Calculated properties

formula  space group  functional  cell volume [Å³]  number of formula units Z  volume per atom [Å³]
SnGe₃S₄  C2/m  r2SCAN meta-GGA  338.6  2  21.16